Calculations on the indium gallium antimonide InGa<sub>2</sub>Sb<sub>3</sub> (P6<sub>3</sub>mc, #186) with SevenNet-l3i5+D3(BJ) (machine-learned potential) yield a unit cell volume of 366.5 Å³ and a number of formula units Z of 2. With SCAN, we obtain for B1 lithium chloride a unit-cell volume (Z = 4) of 133.0 Å³ and a volume per atom of 16.62 Å³. Calculations on CrRh<sub>3</sub>Pt<sub>2</sub> intermetallic (Cmmm, #65) with r²SCAN yield a cell volume of 338.6 Å³, a number of formula units Z of 4 and a volume per atom of 14.11 Å³. Calculations on the erbium aluminum tungsten oxide ErAlWO<sub>6</sub> (P312, #149) with r²SCAN yield a unit-cell volume (9 atoms) of 103.9 Å³ and a volume per atom of 11.54 Å³. With HSE06, we obtain for the cobalt cadmium indium germanide Co<sub>4</sub>CdInGe<sub>4</sub> (C2/m, #12) a cell volume V of 296.5 Å³, a number of formula units Z of 2 and a volume per atom of 14.82 Å³. Calculations on the cesium sodium molybdenum chloride CsNaMoCl<sub>6</sub> (P312, #149) with PBEsol yield a unit-cell volume of 299.0 Å³, a number of formula units Z of 1 and a volume per atom of 33.22 Å³. Calculations on ordered Sn<sub>0.375</sub>Ge<sub>0.625</sub> (P-43m, #215) with LDA yield a unit cell volume of 206.9 Å³ and a number of atoms in the cell of 8. With r²SCAN, we obtain for the calcium iron lead oxide Ca<sub>3</sub>Fe<sub>2</sub>PbO<sub>9</sub> (P-3m1, #164) a unit cell volume of 187.8 Å³ and a number of atoms in the cell of 15. Calculations on the magnesium cobalt hydride Mg<sub>2</sub>CoH<sub>6</sub> (Fm-3m, #225) with r²SCAN yield a cell volume V of 255.6 Å³ and a number of atoms in the cell of 36. With non-SCC DFTB (tight binding), we obtain for alpha-cristobalite silica a cell volume (Z = 4) of 162.3 Å³. Calculations on the rubidium calcium cadmium fluoride Rb<sub>2</sub>CaCdF<sub>6</sub> (Fm-3m, #225) with PBEsol yield a cell volume of 692.0 Å³, a number of atoms in the cell of 40 and a volume per atom of 17.30 Å³. With LDA, we obtain for ordered Hf<sub>0.5</sub>Zr<sub>0.5</sub>O<sub>2</sub> (I4<sub>1</sub>/a, #88) a cell volume of 253.9 Å³ and a number of atoms in the cell of 24. Calculations on MnF<sub>3</sub> (manganese(III) fluoride) (P312, #149) with r2SCAN+U yield a unit cell volume of 119.0 Å³ and a number of formula units Z of 2. With PBE, we obtain for the copper iron sulfide Cu<sub>2</sub>Fe<sub>3</sub>S<sub>10</sub> (P2/m, #10) a volume of the conventional unit cell of 238.4 Å³ and a number of atoms in the cell of 15. With PBEsol, we obtain for the titanium niobium vanadium nitride Ti<sub>2</sub>Nb<sub>2</sub>VN<sub>5</sub> (P3m1, #156) a unit-cell volume of 97.57 Å³ and a number of atoms in the cell of 10. With LDA, we obtain for Pb<sub>3</sub>MgSeSTe<sub>2</sub> (Pm, #6) a unit cell volume (Z = 1) of 237.1 Å³. With PBEsol, we obtain for the potassium actinium lutetium selenide K<sub>2</sub>AcLuSe<sub>4</sub> (P2/m, #10) a cell volume of 242.8 Å³ and a number of atoms in the cell of 8. With r²SCAN, we obtain for the thulium scandium sulfide Tm<sub>3</sub>ScS<sub>6</sub> (C2/m, #12) a unit-cell volume of 468.8 Å³ and a number of atoms in the cell of 20. With HSE06, we obtain for the barium gallium aluminum selenide BaGaAlSe<sub>4</sub> (P4/nbm, #125) a conventional cell volume of 411.4 Å³, a number of atoms in the cell of 14 and a volume per atom of 29.38 Å³. With r²SCAN, we obtain for TiVSn intermetallic (Pnma, #62) a unit cell volume of 210.5 Å³, a number of atoms in the cell of 12 and a volume per atom of 17.54 Å³. Calculations on the erbium cobalt boride ErCoB (Pnma, #62) with r²SCAN yield a unit cell volume of 169.4 Å³ and a number of atoms in the cell of 12. With r²SCAN, we obtain for Sr<sub>2</sub>MgSn<sub>8</sub> intermetallic (P4/mmm, #123) a cell volume of 311.2 Å³ and a number of atoms in the cell of 11. Calculations on Al<sub>2</sub>B<sub>2</sub>N<sub>3</sub>Sb (Amm2, #38) with LDA yield a conventional cell volume of 219.0 Å³, a number of formula units Z of 2 and a volume per atom of 13.69 Å³. With r²SCAN, we obtain for the strontium scandium rhodium oxide Sr<sub>2</sub>ScRhO<sub>5</sub> (Cmc2<sub>1</sub>, #36) a volume of the unit cell of 482.8 Å³ and a number of formula units Z of 4. Calculations on the lead tin bromide PbSnBr<sub>4</sub> (R-3m, #166) with LDA yield a volume of the unit cell (hexagonal axes, 18 atoms) of 572.8 Å³ and a volume per atom of 31.82 Å³. Calculations on ZrSi (zirconium monosilicide) (Cmcm, #63) with r²SCAN yield a unit cell volume of 166.2 Å³, a number of atoms in the cell of 8 and a volume per atom of 20.78 Å³. Calculations on zinc-blende CuCl (F-43m) with GFN1-xTB (tight binding) yield a cell volume V (Z = 4) of 167.1 Å³. Calculations on ordered Ta<sub>0.5</sub>Nb<sub>0.5</sub>N (Pmm2, #25) with PBEsol yield a conventional cell volume of 85.19 Å³ and a number of atoms in the cell of 8. With r²SCAN, we obtain for InZr<sub>4</sub>SiC<sub>2</sub> (P-6m2, #187) a volume of the conventional unit cell (Z = 1) of 138.5 Å³ and a volume per atom of 17.31 Å³. With r²SCAN, we obtain for Be<sub>2</sub>Cd<sub>6</sub>Se<sub>5</sub>Te<sub>3</sub> (P3m1, #156) a cell volume of 450.7 Å³ and a number of formula units Z of 1. Calculations on Mg2TiCN4 (Cm) with r2SCAN+rVV10 yield a unit cell volume of 163.5 Å³ and a number of atoms in the cell of 16. Calculations on the molybdenum titanium nitride MoTiN<sub>2</sub> (P4/mmm, #123) with LDA yield a conventional cell volume of 37.58 Å³ and a number of atoms in the cell of 4.